PBEsol+DMFT gives Ti2AgAu (Pmm2) (3 + 3 superlattice) an electronic heat capacity coefficient γ of 27.864 mJ/(mol K²).

r2SCAN meta-GGA predicts that Cu3Sn with Ni on 6 of 30 Cu sites has a volume change on forming from the elements of -10.9 %, a heat of formation of -0.0371 eV/atom and an energy above competing phases of 0.055 eV/atom.

PBEsol+DMFT gives LaFeCuAl$_5$ (Imm2, orthorhombic) (under +6.75% shear between [001] and [010]) an electronic heat capacity coefficient γ of 12.952 mJ/(mol K²).

r2SCAN meta-GGA gives ScZr$_2$In$_3$ (Cmmm, orthorhombic) an energy above hull of 4 meV/atom, a cohesive energy of 4.24 eV/atom, a states at Fermi level of 0.52 per eV per atom, an unenhanced Sommerfeld coefficient of 7.38 mJ/(mol K²) and a density of 7.17 g/cm³.

r2SCAN meta-GGA gives Li3BP2O8 (P-1) an isochoric heat capacity (50 K) of 20 J/(mol K), an isochoric heat capacity (100 K) of 67 J/(mol K), an isochoric heat capacity (200 K) of 154 J/(mol K), an isochoric heat capacity (298 K) of 211 J/(mol K), an isochoric heat capacity (600 K) of 294 J/(mol K) and an isochoric heat capacity (1000 K) of 326 J/(mol K).

r2SCAN meta-GGA predicts that Hf$_5$ZrIn$_6$ (Cmmm, orthorhombic) has an energy above hull of 0.0 meV/atom, a cohesive energy of 4.61 eV/atom, a states at Fermi level of 0.55 per eV per atom, an unenhanced Sommerfeld coefficient of 15.7 mJ/(mol K²), a density of 10.8 g/cm³ and a formation energy with spin-orbit coupling of -0.290 eV/atom.

r²SCAN+rVV10 gives amorphous Al73Mg27 oxide (remark: a learned potential made the glass) a vibrational entropy at 300 K of 1.68 k_B per atom and a zero-point energy of 87.3 meV/atom.

r2SCAN meta-GGA predicts that ScCoRhGa (F-43m, cubic) has an energy above hull of 47 meV/atom, a cohesive energy of 4.93 eV/atom, a states at Fermi level of 0.25 per eV per atom, an unenhanced Sommerfeld coefficient of 2.32 mJ/(mol K²) and a density of 8.12 g/cm³.